Computed values

[GGA-PBE] GaSn (space group P63/mmc): unit cell volume = 100.1 Å³, number of atoms in the cell = 4
[PET-MAD-S 1.6 (machine-learned potential)] YCu₄Zn₂ (space group I4/mmm, No. 139): unit cell volume = 202.2 Å³, number of atoms in the cell = 14
[GGA-PBEsol] BaPtAuBi2 (space group P21/m): unit cell volume (Z = 2) = 267.2 Å³, volume per atom = 26.72 Å³
[r²SCAN] RbTaWO₆ (space group Imma, No. 74): unit cell volume = 555.8 Å³, number of formula units Z = 4, volume per atom = 15.44 Å³
[r²SCAN] Ti6Zn7 (space group R-3m): unit cell volume (hexagonal axes) = 590.1 Å³, number of atoms in the cell = 39
[r2SCAN+D4] Sr₂ThCu₂S₅ (space group C2/m, No. 12): unit cell volume (Z = 2) = 442.1 Å³
[PBE+D3(BJ)] ZrSn3S8 (space group P2/m): unit cell volume = 269.6 Å³, number of atoms in the cell = 12, volume per atom = 22.46 Å³
[r²SCAN] YZrAsSe (space group R3m): unit cell volume (hexagonal axes) = 268.7 Å³, number of formula units Z = 3
[SevenNet-0 (machine-learned potential)] Cs₂AuP (space group Cmcm, No. 63) (remark: doubtful: it relaxed to a cell whose proportions differ from the given one's by over 8%): unit cell volume (Z = 4) = 583.3 Å³, volume per atom = 36.46 Å³
[DFT-LDA] galena (PbS) (space group Fm-3m, No. 225): unit cell volume (8 atoms) = 195.7 Å³
[EAM (force field)] Pt₃CuAl₄ (space group R3, No. 146): unit cell volume (hexagonal axes, 24 atoms) = 357.3 Å³, volume per atom = 14.89 Å³
[r2SCAN+rVV10] YTaN2 (space group P63/mmc): unit cell volume = 95.84 Å³, number of atoms in the cell = 8
[GGA-PBEsol] Zn₂GaAl₂ (space group P-3m1, No. 164): unit cell volume (Z = 1) = 86.52 Å³
[r²SCAN] MnRh2Cd4 (space group P4/mmm): unit cell volume = 129.9 Å³, number of atoms in the cell = 7, volume per atom = 18.56 Å³
[r2SCAN+rVV10] CdO (space group P6₃/mmc, No. 194): unit cell volume (4 atoms) = 61.43 Å³
[r²SCAN] MgIrTlH₆ (space group P312, No. 149): unit cell volume (9 atoms) = 113.0 Å³
[GGA-PBEsol] NbRu₄Al (space group F-43m, No. 216): unit cell volume = 358.0 Å³, number of formula units Z = 4
[r²SCAN] CaAl₂Si₂ (space group P-3m1, No. 164): unit cell volume (Z = 1) = 105.1 Å³
[r²SCAN] Ag4Al3 (space group Cm): unit cell volume (14 atoms) = 230.3 Å³
[GGA-PBEsol] TiGe2 (space group Pnma): unit cell volume (12 atoms) = 191.7 Å³
[DFT-LDA] rocksalt HfC: unit cell volume = 95.96 Å³, number of atoms in the cell = 8
[PET-MAD-S 1.6 (machine-learned potential)] Sc3Y3AlN7 (space group Cm): unit cell volume = 349.5 Å³, number of formula units Z = 2
[MACE-MPA-0 (machine-learned potential)] Ni₃Sn (space group Pmmn, No. 59): unit cell volume = 103.5 Å³, number of formula units Z = 2
[GGA-PBEsol] NbRh2Al6 (space group Fmmm): unit cell volume (36 atoms) = 529.5 Å³